Computed values

PBE gives CuAl2-type FeGe$_{2}$ a cell volume (Z = 4) of 172.9 Å³.
r2SCAN gives Pr4GaSe3 [R-3m] a volume of the conventional unit cell (hexagonal axes) of 671.3 Å³ and a number of formula units Z of 3.